First-principles data

LiVO5Te [P2_12_12_1] by DFT-r2SCAN -> frequency of the highest polar LO mode 962 cm^-1
Zn2GaSbSO5 [P1] by DFT-PBEsol -> orientationally averaged effective hole mass (harmonic average) 1.009 m₀, shear modulus (VRH average) 50.88 GPa, VRH Young's modulus 134.6 GPa, Poisson's ratio νH in the Hill approximation 0.323, isotropic aggregate VP 5.749 km s⁻¹
Nb2FeCo [Cm] by DFT-r2SCAN -> largest site-resolved magnetic moment 2.84 μ_B, saturation magnetic polarisation Js 0.22 T, magnitude of the spin polarization at the Fermi level 16 %, lowest energy among non-FM spin configurations, referenced to FM -8 meV per magnetic atom
FrMn(HSO4)(SO4)·2H2O [P1] by r²SCAN+U -> opposite-spin valence band edge below the VBM 1.26 eV, opposite-spin conduction band edge above the CBM 0.17 eV
NiV3Nb2 [R-3m] by DFT-r2SCAN -> intraband plasma frequency 3.53 eV, rms band velocity at the Fermi level 2.55 ×10⁵ m/s, product of resistivity and mean free path 10.9 ×10⁻¹⁶ Ω m², lowest Drude plasma frequency 3.40 eV, maximum plasma frequency 3.60 eV, ρλ along the most favorable axis 10.7 ×10⁻¹⁶ Ω m²
BN (boron nitride) [P-6m2], -4.5% [1-100] uniaxial strain by DFT (LDA) -> min. optical phonon freq. at Γ (imag. as negative) 46.29 cm^-1
ZnO (zinc oxide) by DFT-PBEsol -> orientationally averaged effective hole mass (harmonic average) 0.401 m₀; vs experiment: hole mass = 0.59 m_e (overall value)
GaNi5Y12 [Immm] by DFT-r2SCAN -> intraband plasma frequency 1.73 eV, rms band velocity at the Fermi level 1.75 ×10⁵ m/s, product of resistivity and mean free path 31.3 ×10⁻¹⁶ Ω m², lowest Drude plasma frequency 1.67 eV, maximum plasma frequency 1.81 eV, ρλ along the most favorable axis 28.7 ×10⁻¹⁶ Ω m²
AlLaBa2Te5 [Cmc2_1] by r²SCAN+rVV10 -> ΔHf -1.6 eV per atom
Ni6La2B [R-3m] by DFT-r2SCAN -> average atomic basin volume of lanthanum from Bader analysis 18.2 Å³, average atomic basin volume of nickel from Bader analysis 13.5 Å³, average atomic basin volume of boron from Bader analysis 9.6 Å³
Bi2Ti2O7 [C2/m] by r²SCAN with HSE06 band edges -> n-type pinning energy below the conduction band minimum 1.56 eV
C14H15NO3 [P2_1] by r²SCAN+rVV10 -> average Bader charge of C 0.27 e, average Bader charge of H 0.06 e, average Bader charge of O -1.16 e, average Bader charge of N -1.17 e
Mn3Sr8N8 [C2/m] by DFT-r2SCAN -> current spin polarisation P -99 %
InPt12Mn3 [P4/mmm] by DFT-r2SCAN -> rigidity modulus 82 GPa, Young modulus 219 GPa
Mg2AlO5B [Pbam] by DFT-r2SCAN -> cv at 298 K 0.852 kJ/(kg K)
In2YbS4 [Cccm] by DFT-r2SCAN -> closest In–S contact distance 2.44 Å, closest Yb–S contact distance 2.96 Å